{"compound": "Br4 Sr1 Zn1", "space_group": "I41/a, No. 88", "method": "r2SCAN+rVV10 shifted to the HSE06 gap", "ordinary-ray index of refraction at a wavelength of 589 nm": 1.93, "refractive index n in the crystallographic c direction at λ = 589 nm": 1.90}
{"compound": "O3 Si1 Sr1", "space_group": "Pna21, No. 33", "system": "T/K = 300", "method": "r²SCAN", "κ_ph ∥ a [W/mK]": 4.4, "κ_L,b [W/mK]": 2.3, "κ_lat (c axis) [W/mK]": 4.7}
{"compound": "Bi1 Sn3 Te4 Y8", "space_group": "R-3m, No. 166", "method": "r2SCAN+rVV10", "Re ε_r at 633 nm wavelength": 6.5, "ε_2 at 633 nm": 12}
{"compound": "Te1 Zn1", "space_group": "P63mc, No. 186", "system": "Li-on-Zn substitution, Wyckoff position 2b at (1/3, 2/3, 0.38), growth conditions that minimize the defect formation energy", "method": "r2SCAN+rVV10 with HSE06 band edges", "energy of formation for net charge 0 with the electron chemical potential at the VBM [eV]": 0.87, "energy of formation for net charge -1 with the electron chemical potential at the VBM [eV]": 0.95}
{"compound": "Ir3 Mg6 Zn1", "space_group": "C2/m, No. 12", "method": "r²SCAN", "unscreened Drude plasma energy [eV]": 3.35, "lowest bare plasma energy over all polarisations [eV]": 2.36, "position of the lowest plasmon resonance [eV]": 14.09, "solar energy absorption of an opaque layer [%]": 45, "visible light transmission (VLT) through a 10 nm film [%]": 29, "spectral width of the indefinite-permittivity range [eV]": 0.00}
{"compound": "Ho3Si3O10F", "space_group": "P21/c", "method": "r²SCAN", "electron m* at 13° relative to [101] [m_e]": 0.49, "conduction-band effective mass along b [m_e]": 0.50, "electron m* at 18° relative to [10−1] [m_e]": 0.55}
{"compound": "In2 O5 Ti1", "space_group": "Cmcm, No. 63", "system": "T/K = 300", "method": "r²SCAN", "phonon frequency below which 50% of the heat is carried [cm^-1]": 54, "phonon frequency below which 90% of the heat is carried [cm^-1]": 193}
{"compound": "Cu1 Ni1 Pd1 Si3 Y3", "space_group": "P-6, No. 174", "system": "biaxially strained by -2.4% in the (0001) plane", "method": "r²SCAN", "ε_⊥ (normal to the (0001) plane) [%]": 2.320}
{"compound": "Ca1 O12 Sn4 Sr3", "space_group": "Pm, No. 6", "system": "p-type transport", "method": "HSE06 + spin-orbit coupling", "peak τ-scaled power factor σS²/τ at room temperature [×10¹⁰ W/(m K² s)]": 16, "peak τ-scaled power factor σS²/τ at 600 K [×10¹⁰ W/(m K² s)]": 27, "peak τ-scaled power factor σS²/τ at 900 K [×10¹⁰ W/(m K² s)]": 29}
{"compound": "Na2Ga2GeSe6", "space_group": "Fdd2", "method": "r2SCAN+rVV10", "dE_g/dP [meV/GPa]": 61.6, "computed V(dE_g/dV) [eV]": -1.61, "computed rate of change of the minimum vertical gap with the natural logarithm of volume [eV]": -1.61, "bulk modulus −V(∂P/∂V) [GPa]": 26.1}
{"compound": "TiP", "space_group": "P-6m2", "method": "r²SCAN", "softest optical mode frequency at q = 0 (negative if unstable) [cm^-1]": 315.8}
{"compound": "Al5 As1 P2 Sb2", "space_group": "R3m, No. 160", "method": "MACE-MPA-0 (machine-learned potential)", "softest optical mode frequency at q = 0 (negative if unstable) [cm^-1]": 44.69}
{"compound": "Zr2TeSe", "space_group": "Pmc21", "method": "vdW-DF-cx", "mean atomic volume [Å³/atom]": 22.5}
{"compound": "C6H8N2O3S", "space_group": "P21/c, No. 14", "method": "r2SCAN+rVV10", "average atomic basin volume of carbon from Bader analysis [Å3]": 10.1, "average atomic basin volume of hydrogen from Bader analysis [Å3]": 4.0, "average atomic basin volume of oxygen from Bader analysis [Å3]": 17.4, "average atomic basin volume of nitrogen from Bader analysis [Å3]": 14.6, "average atomic basin volume of sulfur from Bader analysis [Å3]": 5.1}
{"compound": "Mo10 W1", "space_group": "C2/m, No. 12", "method": "HSE", "mean atomic volume [Å³/atom]": 15.4}
{"compound": "ScFe2Si2", "space_group": "Pbcm", "system": "at 600 K", "method": "r²SCAN", "heat-carrier mean free path (median) [nm]": 19, "κ-weighted median phonon speed [km/s]": 4.0, "κ-weighted median phonon relaxation time [ps]": 4.2}